{"formula": "Co2Pt", "sg": "P-3m1", "xc": "WC", "net magnetic moment [μB/formula unit]": 3.68}
{"formula": "Cu2Co", "sg": "P-3m1", "xc": "DFT-PBEsol", "net magnetic moment [μB/formula unit]": 1.40}
{"formula": "Al2CTe", "sg": "Pna21", "xc": "HSEsol", "net magnetic moment [μB/formula unit]": 0.00}
{"formula": "Bi4ZrGd", "sg": "Pnnm", "xc": "PBE+U", "remark": "another spin order may be lower", "net magnetic moment [μB/formula unit]": 7.15}
{"formula": "PbHgEu", "sg": "P63mc", "xc": "DFT-r2SCAN", "remark": "other calculations of this phase find no net moment", "net magnetic moment [μB/formula unit]": 7.02}
{"formula": "Pt9RhY2", "sg": "P4/mmm", "xc": "DFT-r2SCAN", "net magnetic moment [μB/formula unit]": 2.46}
{"formula": "GdSi", "sg": "Pnma", "xc": "PBEsol+U", "remark": "other calculations of this phase find no net moment", "net magnetic moment [μB/formula unit]": 7.33}
{"formula": "GdNi2", "sg": "Fd-3m", "xc": "DFT-PBE", "net magnetic moment [μB/formula unit]": 0.00}
{"formula": "KAsSeS", "sg": "Cc", "xc": "rev-vdW-DF2", "net magnetic moment [μB/formula unit]": 0.00}
{"formula": "Hf3Sc4O12", "sg": "P-1", "xc": "DFT-PBE", "net magnetic moment [μB/formula unit]": 0.00}
{"formula": "WNi7", "sg": "Fm-3m", "xc": "DFT-PBEsol", "remark": "doubtful", "net magnetic moment [μB/formula unit]": 0.02}
{"formula": "MnCu2SiSe4", "sg": "Fmm2", "xc": "DFT-HSE06", "net magnetic moment [μB/formula unit]": 0.00}
{"formula": "V7FeSr16O32", "sg": "P4/mmm", "xc": "r2SCAN+U", "net magnetic moment [μB/formula unit]": 0.00}
{"formula": "B2 FeCo", "sg": "Pm-3m", "xc": "SCAN+rVV10", "net magnetic moment [μB/formula unit]": 4.77}
{"formula": "TlRb2SbI6", "sg": "P-1", "xc": "r2SCAN+rVV10", "net magnetic moment [μB/formula unit]": 0.00}
{"formula": "Mn4Co4Si3Sn", "sg": "Pm", "xc": "DFT-PBE", "remark": "another spin order may be lower", "net magnetic moment [μB/formula unit]": 14.4}
{"formula": "ZrNBr", "sg": "Pmmn", "xc": "rev-vdW-DF2", "net magnetic moment [μB/formula unit]": 0.00}
{"formula": "spinel Cr2CdS4", "sg": "Fd-3m", "xc": "DFT-HSE06", "net magnetic moment [μB/formula unit]": 6.00}
{"formula": "Co8WTiTa2", "sg": "P-4m2", "xc": "vdW-DF", "remark": "another spin order may be lower", "net magnetic moment [μB/formula unit]": 3.45}
{"formula": "Ga15Ho8Sb", "sg": "P-6m2", "xc": "DFT-HSE06", "remark": "4f moments left out", "net magnetic moment [μB/formula unit]": 0.00}
{"formula": "ScMnF6", "sg": "C2/m", "xc": "DFT-r2SCAN", "remark": "the magnetic order is undecided", "net magnetic moment [μB/formula unit]": 4.0}
{"formula": "FeB", "sg": "Pnma", "xc": "DFT-r2SCAN", "net magnetic moment [μB/formula unit]": 1.78}
{"formula": "AgGaSnO2", "sg": "I212121", "xc": "r2SCAN+rVV10", "net magnetic moment [μB/formula unit]": 0.00}
{"formula": "Y3Se", "sg": "R-3m", "xc": "r2SCAN+rVV10", "net magnetic moment [μB/formula unit]": 0.00}
{"formula": "Zn4SnO5", "sg": "Pm", "xc": "r2SCAN+rVV10", "net magnetic moment [μB/formula unit]": 0.00}
{"formula": "Si15AsF64", "sg": "P-43m", "xc": "rev-vdW-DF2", "remark": "the magnetic order is undecided", "net magnetic moment [μB/formula unit]": 1.00}
{"formula": "K12BaY13BiS25", "sg": "P1", "xc": "DFT-r2SCAN", "net magnetic moment [μB/formula unit]": 0.00}
{"formula": "Pd4CdNd8Ba3O20", "sg": "I4", "xc": "DFT-r2SCAN", "remark": "4f moments left out", "net magnetic moment [μB/formula unit]": 0.00}
{"formula": "Ca2CuSbTe", "sg": "P63/mmc", "xc": "r2SCAN+rVV10", "net magnetic moment [μB/formula unit]": 0.00}
{"formula": "NaSr2SbO", "sg": "P4/mmm", "xc": "DFT-r2SCAN", "net magnetic moment [μB/formula unit]": 0.00}
{"formula": "AlMn5WTa2", "sg": "Imma", "xc": "DFT-r2SCAN", "net magnetic moment [μB/formula unit]": 0.00}
{"formula": "ScTa3N4", "sg": "P63/mmc", "xc": "DFT-r2SCAN", "net magnetic moment [μB/formula unit]": 0.00}